First-principles data

When RuBi2FeO6 (C2/m) is calculated with DFT (PBEsol), the conventional cell volume (20 atoms) is 242.3 Å³.

We ran rev-vdW-DF2 on AlB2N3 (Cm) and found that its conventional cell volume is 104.3 Å³, its number of formula units Z is 2 and its volume per atom is 8.689 Å³.

When ordered Hg0.2Cd0.8O (R-3m) is calculated with r2SCAN meta-GGA, the conventional cell volume (hexagonal axes) is 426.0 Å³ and the number of atoms in the cell is 30.

When MgCu2SiO4 (P-3m1) is calculated with SevenNet-0 (machine-learned potential), the conventional cell volume (Z = 1) is 87.11 Å³ and the volume per atom is 10.89 Å³.